Calculated properties

| crystal | space group | case | functional | longest Al–neighbour distance in the first coordination sphere [Å] | mean strain normal to the load axis [%] |
|---|---|---|---|---|---|
| Ag₂Al₆MoNi | Amm2 | -2% [100] uniaxial strain | r2SCAN | 3.233 | 0.648 |